compound & space group & functional & mean atomic volume [Å³ per atom] \\
\hline
hexagonal ScGaO$_{3}$ & #185 & PBE0 & 11 \\
tetragonal Ru$_{4}$Si$_{3}$ & #139 & r2SCAN meta-GGA & 13 \\